With r²SCAN, we obtain for V5In in Cmmm an elastic constant C11 of 273 GPa, an elastic constant C12 of 48.8 GPa, an elastic constant C13 of 98.3 GPa, an elastic constant C22 of 219 GPa, an elastic constant C23 of 95.0 GPa and an elastic constant C33 of 228 GPa.
With r²SCAN, we obtain for ScTi2ZnC in P4/mmm, no. 123 an abs. cross section per particle volume (small sphere in water, 400–700 nm) of 14 μm²/μm³ and an abs. cross section per particle volume (small sphere in water, 700–1350 nm) of 4.4 μm²/μm³.
With r2SCAN+rVV10, we obtain for Ag2Sn3Te4 in C2/m, no. 12 a principal EFG component Vzz at the Ag site of 3.31 ×10²¹ V/m² and a ηQ(Ag) of 0.55.
With r²SCAN, we obtain for SrFeAl11 in C2/m, no. 12 a shear modulus G of 44.7 GPa, an elastic modulus of 112 GPa, a Poisson's ratio σ of 0.26, a ρ of 3.28 g cm⁻³, an incompressibility K of 75.7 GPa and a universal anisotropic index of 0.48.